DFT results

When Ag3Tl2BiO6 (space group C2/m) is calculated with DFT (r2SCAN), the unit-cell volume is 406.5 Å³ and the number of atoms in the cell is 24.
We ran DFT (PBEsol) on trigonal La2Al2PbGe3 (space group #156) and found that its cell volume (Z = 1) is 194.5 Å³.
When Ti3Mo2Pt (space group Cmmm) is calculated with DFT (r2SCAN), the unit-cell volume is 372.3 Å³, the number of formula units Z is 4 and the volume per atom is 15.51 Å³.
When monoclinic Rb2MnNiF8 (space group #14) is calculated with PBE+U, the conventional cell volume (Z = 2) is 381.6 Å³ and the volume per atom is 15.90 Å³.
We ran SCAN on D0a MoNi3 and found that its unit-cell volume (8 atoms) is 91.28 Å³ and its volume per atom is 11.41 Å³.
We ran EAM (force field) on tetragonal Pd5Ag2Cu (space group #139) and found that its volume of the conventional unit cell (Z = 2) is 238.7 Å³.
We ran DFT (r2SCAN) on tetragonal CdZn5Se6 (space group #115) and found that its cell volume V (12 atoms) is 284.0 Å³.
We ran PBE+U on orthorhombic Fe2GaO4 (space group #74) and found that its unit cell volume (Z = 4) is 308.8 Å³.
When tetragonal La6Pb3O2 (space group #139) is calculated with MACE-MPA-0 (machine-learned potential), the unit-cell volume (Z = 2) is 657.2 Å³ and the volume per atom is 29.88 Å³.
We ran DFT (r2SCAN) on Cu2HfIn (space group P63/mmc) and found that its unit cell volume is 130.7 Å³, its number of formula units Z is 2 and its volume per atom is 16.34 Å³.
When cubic Tl4SbBi3 (space group #215) is calculated with PET-OMAD-S (machine-learned potential), the volume of the conventional unit cell (Z = 1) is 312.6 Å³.
When CdHg4SSe4 (space group Imm2) is calculated with Stillinger-Weber (force field), the cell volume is 548.3 Å³ and the number of formula units Z is 2.